DFT results

tellurium dioxide (space group Fdd2) was studied in PET-OMAD-S (machine-learned potential) (remark: doubtful: it relaxed to a cell whose proportions differ from the given one's by over 8%), where its cell volume equals 370.5 Å³ and its number of formula units Z equals 8.
RuCuNb2 intermetallic (space group P4/mmm) was studied in rev-vdW-DF2, where its unit cell volume equals 62.10 Å³ and its number of formula units Z equals 1.